With r2SCAN meta-GGA, we obtain for Cu1 F6 Sr1 (space group No. 166) a volume scaling exponent of the magnetic moment of 0.00 and a modulus of hydrostatic compression of 65.4 GPa. Calculations on Ba1 Hf4 N6 (space group No. 10) with r2SCAN meta-GGA yield a magnetization M of 0.00 μB per atom. With phonons at Γ and the response to a field (r²SCAN), we obtain for As3 La1 Li6 (space group No. 166) (temperature: 900, bands: hse06, carriers: electrons, doping: 19) a static relative permittivity supplied to AMSET of 24.9 and an effective polar optical phonon energy of 30 meV. Calculations on Gd4Zn3Si5 (space group Pmm2) with r2SCAN meta-GGA yield a mean Bader basin volume V_Bader of Gd of 18.2 Å3, a mean Bader basin volume V_Bader of Zn of 17.8 Å3 and a mean Bader basin volume V_Bader of Si of 21.9 Å3.